{"compound": "YIr2Si2", "space_group": "No. 139", "method": "PBEsol", "volume of the conventional unit cell (Z = 2) [Å³]": 161.5}
{"compound": "K2RbBiF6", "space_group": "No. 146", "method": "r2SCAN", "volume of the conventional unit cell (hexagonal axes) [Å³]": 619.9, "number of formula units Z": 3}
{"compound": "Sr2ZrSnO6", "space_group": "No. 87", "method": "PBEsol", "volume of the conventional unit cell [Å³]": 268.6, "number of atoms in the cell": 20}
{"compound": "olivine-type cadmium orthogermanate", "method": "r2SCAN0", "volume of the conventional unit cell [Å³]": 377.7, "number of atoms in the cell": 28}
{"compound": "LiCu2SbS4", "space_group": "No. 82", "method": "SOGGA11", "volume of the conventional unit cell (Z = 2) [Å³]": 316.6}
{"compound": "MgZn3Mo4O16", "space_group": "No. 5", "method": "HSE06", "volume of the conventional unit cell [Å³]": 526.7, "number of atoms in the cell": 48}
{"compound": "manganese disulfide", "space_group": "No. 164", "method": "vdW-DF-cx", "volume of the conventional unit cell (Z = 1) [Å³]": 49.92}
{"compound": "Ta4Nb5Mo", "space_group": "P4/mmm", "method": "r2SCAN", "volume of the conventional unit cell (10 atoms) [Å³]": 177.5, "volume per atom [Å³]": 17.75}
{"compound": "Ba2MgH6", "space_group": "No. 164", "method": "HSE06", "volume of the conventional unit cell [Å³]": 126.2, "number of atoms in the cell": 9}
{"compound": "In3AlP3Bi", "space_group": "No. 8", "method": "PET-OMat-S+D3(BJ) (machine-learned potential)", "volume of the conventional unit cell (Z = 2) [Å³]": 425.1}
{"compound": "SrIr3Ga2", "space_group": "No. 191", "method": "PET-OMAD-S (machine-learned potential)", "volume of the conventional unit cell (Z = 1) [Å³]": 104.2, "volume per atom [Å³]": 17.37}
{"compound": "In5Al3P4Sb4", "space_group": "No. 160", "method": "PET-OMat-S (machine-learned potential)", "volume of the conventional unit cell (hexagonal axes) [Å³]": 1388, "number of formula units Z": 3}
{"compound": "C14 HfAl2", "space_group": "No. 194", "method": "PET-OMATPES (a learned potential that was trained on r2SCAN), at its own relaxed structure and not DFT's", "volume of the conventional unit cell (Z = 4) [Å³]": 204.4}
{"compound": "Sc2RhZn", "space_group": "No. 123", "method": "r2SCAN", "volume of the conventional unit cell (4 atoms) [Å³]": 70.55}
{"compound": "magnesium nitride", "space_group": "No. 167", "method": "r2SCAN", "volume of the conventional unit cell (hexagonal axes, 30 atoms) [Å³]": 358.8, "volume per atom [Å³]": 11.96}
{"compound": "WVS2Se2", "space_group": "No. 187", "method": "HSE06+D3(BJ)", "volume of the conventional unit cell [Å³]": 106.0, "number of formula units Z": 1, "volume per atom [Å³]": 17.67}
{"compound": "B27 titanium monosilicide", "method": "PBE", "volume of the conventional unit cell (8 atoms) [Å³]": 119.3, "volume per atom [Å³]": 14.91}
{"compound": "potassium telluride", "space_group": "No. 62", "method": "MACE-MPA-0 (machine-learned potential)", "volume of the conventional unit cell (Z = 4) [Å³]": 494.8}
{"compound": "Ag8BeV7F48", "space_group": "No. 12", "method": "r2SCAN", "volume of the conventional unit cell (128 atoms) [Å³]": 1809, "volume per atom [Å³]": 14.13}
{"compound": "orthorhombic TiNiSi", "method": "LDA", "volume of the conventional unit cell [Å³]": 148.9, "number of atoms in the cell": 12}
{"compound": "AlIn4NAs3Sb", "space_group": "Cm", "method": "PBEsol", "volume of the conventional unit cell [Å³]": 492.2, "number of atoms in the cell": 20, "volume per atom [Å³]": 24.61}
{"compound": "HfGeO4", "space_group": "P-4m2", "method": "PBE", "volume of the conventional unit cell [Å³]": 65.29, "number of formula units Z": 1}
{"compound": "MgNbZn2", "space_group": "Fm-3m", "method": "TPSS", "volume of the conventional unit cell (16 atoms) [Å³]": 256.3, "volume per atom [Å³]": 16.02}
{"compound": "Ca2Sn2GeP", "space_group": "No. 99", "method": "PET-MAD-S 1.6 (machine-learned potential)", "volume of the conventional unit cell (6 atoms) [Å³]": 160.4, "volume per atom [Å³]": 26.73}